First-principles data

| crystal | space group | functional | total spin moment per formula unit [μB] |
|---|---|---|---|
| monoclinic NiCdKCl<sub>6</sub> | C2 | r2SCAN+U+rVV10 | 0.00 |